Compound  Symmetry  Theory  Remark  Result
Ca2STe  #166  r²SCAN  -  cell volume (hexagonal axes) 331.6 Å³; number of formula units Z 3
Sr3Ag4Ga2  C2/m  r²SCAN  -  unit cell volume 461.3 Å³; number of atoms in the cell 18
Pd3Te2  #155  HSE  -  volume of the unit cell (hexagonal axes, 15 atoms) 320.1 Å³
B2 ScAg  Pm-3m  rev-vdW-DF2  -  cell volume (Z = 1) 39.73 Å³
MgV3Si2O8  R-3m  r2SCAN+U  -  unit cell volume (hexagonal axes) 413.3 Å³; number of atoms in the cell 42
SrNb2Se4  #57  r2SCAN+rVV10  -  cell volume 666.7 Å³; number of formula units Z 4; volume per atom 23.81 Å³
CuInW2O8  #15  r²SCAN  -  cell volume 558.3 Å³; number of formula units Z 4
HfNI  #129  HSE06+D3(BJ)  -  unit cell volume 123.9 Å³; number of formula units Z 2; volume per atom 20.65 Å³
Sc2Ge2Se5  #164  LDA  -  conventional cell volume (Z = 1) 199.5 Å³
GeH3Cl  #36  r2SCAN+rVV10  -  unit cell volume (20 atoms) 311.2 Å³; volume per atom 15.56 Å³
H6O2ICl  #160  HSE06+D3  -  unit cell volume (hexagonal axes, Z = 3) 433.8 Å³
Sn3GeSi8  #1  GFN1-xTB (tight binding)  -  unit cell volume 290.8 Å³; number of formula units Z 1
HfAgZn2  F-43m  HSE  -  unit cell volume (Z = 4) 270.9 Å³
NbVB  #139  MACE-MPA-0 (machine-learned potential)  -  volume of the unit cell (Z = 4) 143.3 Å³
LaTaN2O  P21/m  MACE-MPA-0 (machine-learned potential)  -  volume of the unit cell 178.1 Å³; number of formula units Z 2
ZrPt2  #71  TM  -  unit-cell volume (6 atoms) 103.2 Å³
BaTl2  #191  PBE+D3(BJ)  doubtful: it relaxed to a cell whose proportions differ from the given one's by over 8%  unit cell volume 100.6 Å³; number of formula units Z 1; volume per atom 33.54 Å³
BaMnPd6  #225  r²SCAN  -  volume of the unit cell 553.3 Å³; number of atoms in the cell 32
ReB  #62  HSE  -  unit cell volume (Z = 4) 80.94 Å³
ScAm2TaO7  #74  r²SCAN  -  conventional cell volume (Z = 4) 581.7 Å³
NiCu2GeP4  #4  r2SCAN+rVV10  -  cell volume 1252 Å³; number of formula units Z 10; volume per atom 15.65 Å³
GaSiCN  #160  r²SCAN  -  cell volume (hexagonal axes, Z = 3) 129.1 Å³
La2Cu2Tl  #65  GGA-PBEsol  -  cell volume 235.9 Å³; number of atoms in the cell 10
ZnAlGaSe4  #74  B3PW91  -  unit cell volume (28 atoms) 608.3 Å³